rhombohedral cesium dysprosium sulfide CsDyS2 [R-3m], p-type transport by r2SCAN with spin–orbit coupling → (PF/τ)_max (300 K) 7.5 ×10¹⁰ W/(m K² s), (PF/τ)_max (600 K) 29 ×10¹⁰ W/(m K² s), (PF/τ)_max (900 K) 50 ×10¹⁰ W/(m K² s)
Li2Ga2GeS6 [Fdd2], holes by HSE06 with spin–orbit coupling → (PF/τ)_max (300 K) 6.0 ×10¹⁰ W/(m K² s), (PF/τ)_max (600 K) 13 ×10¹⁰ W/(m K² s), (PF/τ)_max (900 K) 17 ×10¹⁰ W/(m K² s)
ZnSb2O6 [P42/mnm], holes by r2SCAN with spin–orbit coupling → (PF/τ)_max (300 K) 40 ×10¹⁰ W/(m K² s), (PF/τ)_max (600 K) 64 ×10¹⁰ W/(m K² s), (PF/τ)_max (900 K) 70 ×10¹⁰ W/(m K² s)
rhombohedral strontium calcium phosphide Sr8CaP6 [R-3], n-type carriers by r2SCAN with spin–orbit coupling (remark: The undoped crystal's own electrons and holes change the coefficient by 10 μV/K or more up to 10¹⁸ per cm³ at 900 K, and the second set's often at heavier doping and lower temperature too. Those values hang on the gap, and on giving electrons and holes the same relaxation time. r2SCAN usually makes a gap too narrow. HSE06 gives these bands a gap of 1.23 eV) → (PF/τ)_max (300 K) 5.4 ×10¹⁰ W/(m K² s), (PF/τ)_max (600 K) 14 ×10¹⁰ W/(m K² s), (PF/τ)_max (900 K) 25 ×10¹⁰ W/(m K² s)
PdBr2 [C2/c], holes by r2SCAN with spin–orbit coupling (remark: The undoped crystal's own electrons and holes change the coefficient by 10 μV/K or more up to 10¹⁸ per cm³ at 600 K and up to 10¹⁹ at 900 K, and the second set's often at heavier doping and lower temperature too. Those values, of which some even have their sign reversed, hang on the gap, and on giving electrons and holes the same relaxation time. r2SCAN usually makes a gap too narrow. HSE06 gives these bands a gap of 1.84 eV) → (PF/τ)_max (300 K) 8.9 ×10¹⁰ W/(m K² s), (PF/τ)_max (600 K) 19 ×10¹⁰ W/(m K² s), (PF/τ)_max (900 K) 24 ×10¹⁰ W/(m K² s)
beta-molybdenum disilicide [P6222], p-type transport by r2SCAN with spin–orbit coupling (remark: The undoped crystal's own electrons and holes change the coefficient by 10 μV/K or more up to 10¹⁹ per cm³ at 300 K, up to 10²⁰ at 600 K and up to 10²⁰ at 900 K, and the second set's often at heavier doping and lower temperature too. Those values hang on the gap, and on giving electrons and holes the same relaxation time. HSE06 gives these bands a gap of 0.54 eV) → (PF/τ)_max (300 K) 8.6 ×10¹⁰ W/(m K² s), (PF/τ)_max (600 K) 27 ×10¹⁰ W/(m K² s), (PF/τ)_max (900 K) 52 ×10¹⁰ W/(m K² s)
orthorhombic C1 La2 N6 Si4 [Pnma], n-type carriers by HSE06 with spin–orbit coupling → (PF/τ)_max (300 K) 6.5 ×10¹⁰ W/(m K² s), (PF/τ)_max (600 K) 16 ×10¹⁰ W/(m K² s), (PF/τ)_max (900 K) 23 ×10¹⁰ W/(m K² s)
monoclinic barium strontium telluride BaSr5Te6 [C2/m], n-type carriers by HSE06 with spin–orbit coupling → (PF/τ)_max (300 K) 10 ×10¹⁰ W/(m K² s), (PF/τ)_max (600 K) 26 ×10¹⁰ W/(m K² s), (PF/τ)_max (900 K) 44 ×10¹⁰ W/(m K² s)
monoclinic gallium aluminum telluride Ga2AlTe3 [C2/m], p-type transport by r2SCAN with spin–orbit coupling → (PF/τ)_max (300 K) 6.7 ×10¹⁰ W/(m K² s), (PF/τ)_max (600 K) 14 ×10¹⁰ W/(m K² s), (PF/τ)_max (900 K) 22 ×10¹⁰ W/(m K² s)
monoclinic S2 Se1 Sr6 Te3 [C2/m], p-type transport by HSE06 with spin–orbit coupling → maximum power factor divided by relaxation time at 600 K with a Seebeck coefficient magnitude of at least 100 μV/K 8.7 ×10¹⁰ W/(m K² s)
tetragonal Cu1 F1 Nb2 O6 Sr1 [I-4m2], n-type carriers by r2SCAN with spin–orbit coupling (remark: The undoped crystal's own electrons and holes change the coefficient by 10 μV/K or more up to 10¹⁹ per cm³ at 300 K, up to 10²⁰ at 600 K and up to 10²⁰ at 900 K, and the second set's often at heavier doping and lower temperature too. Those values hang on the gap, and on giving electrons and holes the same relaxation time. r2SCAN usually makes a gap too narrow. HSE06 gives these bands a gap of 1.28 eV) → (PF/τ)_max (300 K) 11 ×10¹⁰ W/(m K² s), (PF/τ)_max (600 K) 21 ×10¹⁰ W/(m K² s), (PF/τ)_max (900 K) 29 ×10¹⁰ W/(m K² s)
orthorhombic bismuth zinc indium sulfide BiZnInS4 [Imma], n-type carriers by HSE06 with spin–orbit coupling → (PF/τ)_max (300 K) 2.3 ×10¹⁰ W/(m K² s), (PF/τ)_max (600 K) 8.9 ×10¹⁰ W/(m K² s), (PF/τ)_max (900 K) 21 ×10¹⁰ W/(m K² s)
cubic scandium gallium fluoride ScGaF6 [Fm-3m], p-type transport by r2SCAN with spin–orbit coupling → (PF/τ)_max (300 K) 36 ×10¹⁰ W/(m K² s), (PF/τ)_max (600 K) 51 ×10¹⁰ W/(m K² s), (PF/τ)_max (900 K) 56 ×10¹⁰ W/(m K² s)
cubic Tb-Cu-In compound TbCu4In [F-43m], p-type transport by HSE06 → maximum power factor divided by relaxation time at 300 K with a Seebeck coefficient magnitude of at least 100 μV/K 39 ×10¹⁰ W/(m K² s)
rhombohedral Mg2 O14 Sb3 Y3 [R-3m], n-type carriers by r2SCAN with spin–orbit coupling → (PF/τ)_max (300 K) 2.6 ×10¹⁰ W/(m K² s), (PF/τ)_max (600 K) 7.2 ×10¹⁰ W/(m K² s), (PF/τ)_max (900 K) 13 ×10¹⁰ W/(m K² s)
orthorhombic Ba2 In1 S5 Sb1 [Cmc21], p-type transport by r2SCAN with spin–orbit coupling → (PF/τ)_max (300 K) 10 ×10¹⁰ W/(m K² s), (PF/τ)_max (600 K) 21 ×10¹⁰ W/(m K² s), (PF/τ)_max (900 K) 26 ×10¹⁰ W/(m K² s)
BaYCuSeS2 [Cmcm], holes by r2SCAN with spin–orbit coupling → maximum power factor divided by relaxation time at 300 K with a Seebeck coefficient magnitude of at least 100 μV/K 8.5 ×10¹⁰ W/(m K² s)
monoclinic C5H6BiCl4N [Cc], p-type transport by HSE06 with spin–orbit coupling → (PF/τ)_max (300 K) 8.2 ×10¹⁰ W/(m K² s), (PF/τ)_max (600 K) 18 ×10¹⁰ W/(m K² s), (PF/τ)_max (900 K) 20 ×10¹⁰ W/(m K² s)
Bi4Se5S [C2/m], electrons by HSE06 with spin–orbit coupling → (PF/τ)_max (300 K) 6.2 ×10¹⁰ W/(m K² s), (PF/τ)_max (600 K) 17 ×10¹⁰ W/(m K² s), (PF/τ)_max (900 K) 27 ×10¹⁰ W/(m K² s)
tetragonal zinc indium tin antimonide ZnIn2SnSb4 [I-42m], n-type carriers by HSE06 with spin–orbit coupling → maximum power factor divided by relaxation time at 300 K with a Seebeck coefficient magnitude of at least 100 μV/K 0.51 ×10¹⁰ W/(m K² s), maximum power factor divided by relaxation time at 600 K with a Seebeck coefficient magnitude of at least 100 μV/K 14 ×10¹⁰ W/(m K² s)
orthorhombic Ba3B2N4 (barium nitridoborate) [P212121], n-type carriers by HSE06 with spin–orbit coupling → (PF/τ)_max (300 K) 6.9 ×10¹⁰ W/(m K² s), (PF/τ)_max (600 K) 14 ×10¹⁰ W/(m K² s), (PF/τ)_max (900 K) 19 ×10¹⁰ W/(m K² s)
cubic germanium telluride [Fm-3m], n-type carriers by r2SCAN with spin–orbit coupling (remark: The undoped crystal's own electrons and holes change the coefficient by 10 μV/K or more up to 10¹⁹ per cm³ at 300 K, up to 10²⁰ at 600 K and up to 10²⁰ at 900 K, and the second set's often at heavier doping and lower temperature too. Those values, of which some even have their sign reversed, hang on the gap, and on giving electrons and holes the same relaxation time. r2SCAN can close a real gap. HSE06 gives these bands a gap of 0.29 eV) → maximum power factor divided by relaxation time at 300 K with a Seebeck coefficient magnitude of at least 100 μV/K 41 ×10¹⁰ W/(m K² s)
LaCuZnP2 [P3m1], holes by HSE06 with spin–orbit coupling → (PF/τ)_max (300 K) 8.9 ×10¹⁰ W/(m K² s), (PF/τ)_max (600 K) 31 ×10¹⁰ W/(m K² s), (PF/τ)_max (900 K) 60 ×10¹⁰ W/(m K² s)
HgCdS2 [R3m], holes by r2SCAN with spin–orbit coupling (remark: The undoped crystal's own electrons and holes change the coefficient by 10 μV/K or more up to 10¹⁸ per cm³ at 600 K and up to 10¹⁹ at 900 K, and the second set's often at heavier doping and lower temperature too. Those values, of which some even have their sign reversed, hang on the gap, and on giving electrons and holes the same relaxation time. r2SCAN usually makes a gap too narrow. HSE06 gives these bands a gap of 1.11 eV) → (PF/τ)_max (300 K) 13 ×10¹⁰ W/(m K² s), (PF/τ)_max (600 K) 37 ×10¹⁰ W/(m K² s), (PF/τ)_max (900 K) 64 ×10¹⁰ W/(m K² s)